First-principles data

| Crystal | Symmetry | Method | Result | measured |
|---|---|---|---|---|
| Bi2NiO6 | Pnnm | r2SCAN+U shifted to the HSE06 gap | refractive index at long wavelengths 2.86; electronic permittivity 8.16; refractive index at 589 nm 2.74; birefringence at long wavelengths 0.219; birefringence at 589 nm 0.254; onset of direct absorption at 1 per μm 0.87 eV | - |
| HgIBr (mercuric bromoiodide) | Cmc21 | r2SCAN+rVV10 shifted to the HSE06 gap | refractive index at long wavelengths 2.20; electronic permittivity 4.82; refractive index at 589 nm 2.31; birefringence at long wavelengths 0.295; birefringence at 589 nm 0.346; Abbe number 13 | - |
| Cs2CoVS4 | Fddd | r2SCAN+rVV10 shifted to the HSE06 gap | refractive index at long wavelengths 2.30; electronic permittivity 5.31; refractive index at 589 nm 2.31; birefringence at long wavelengths 0.575; birefringence at 589 nm 0.505; onset of direct absorption at 1 per μm 1.66 eV | - |
| CuAuS | Cmcm | r2SCAN shifted to the HSE06 gap | refractive index at long wavelengths 2.99; electronic permittivity 8.92; refractive index at 589 nm 3.48; birefringence at long wavelengths 0.696; birefringence at 589 nm 0.927; onset of direct absorption at 1 per μm 1.75 eV | - |
| Ba2CoF6 | P-1 | r2SCAN+U shifted to the HSE06 gap | refractive index at long wavelengths 1.58; electronic permittivity 2.49; refractive index at 589 nm 1.59; birefringence at long wavelengths 0.002; birefringence at 589 nm 0.001; Abbe number 81 | - |
| SrCe2ZnN4 | Cmcm | r2SCAN shifted to the HSE06 gap | refractive index at long wavelengths 2.75; electronic permittivity 7.59; refractive index at 589 nm 3.07; birefringence at long wavelengths 0.051; birefringence at 589 nm 0.074; onset of direct absorption at 1 per μm 2.53 eV | - |
| Cs2CdU3S8 | R3m | r2SCAN+rVV10 shifted to the HSE06 gap | refractive index at long wavelengths 2.28; electronic permittivity 5.18; refractive index at 589 nm 2.88; birefringence at long wavelengths 0.482; birefringence at 589 nm 1.232; onset of direct absorption at 1 per μm 2.24 eV | - |
| Fe3(PO4)2·8H2O | C2/m | r2SCAN+U+rVV10 shifted to the HSE06 gap | refractive index at long wavelengths 1.63; electronic permittivity 2.66; refractive index at 589 nm 1.65; birefringence at long wavelengths 0.031; birefringence at 589 nm 0.032; Abbe number 62 | refractive index = 1.579, size of the birefringence = 0.047 (vivianite, at 589 nm) |
| FeF6 | C2/c | r2SCAN+U+rVV10 shifted to the HSE06 gap | refractive index at long wavelengths 1.64; electronic permittivity 2.68; refractive index at 589 nm 1.69; birefringence at long wavelengths 0.296; birefringence at 589 nm 0.332; Abbe number 12 | - |
| CrV3O9 | C2/c | r2SCAN+U shifted to the HSE06 gap | refractive index at long wavelengths 2.08; electronic permittivity 4.35; refractive index at 589 nm 2.18; birefringence at long wavelengths 0.039; birefringence at 589 nm 0.038; Abbe number 14 | - |
| Ba3LaInO6 | R-3c | r2SCAN shifted to the HSE06 gap | refractive index at long wavelengths 1.98; electronic permittivity 3.92; refractive index at 589 nm 2.02; birefringence at long wavelengths 0.046; birefringence at 589 nm 0.049; Abbe number 33 | - |
| BaSrSi | F-43m | r2SCAN shifted to the HSE06 gap | refractive index at long wavelengths 3.19; electronic permittivity 10.2; refractive index at 589 nm 4.07; onset of direct absorption at 1 per μm 0.71 eV; calculated onset above band gap 0.12 eV; onset of direct absorption at 10 per μm 1.67 eV | - |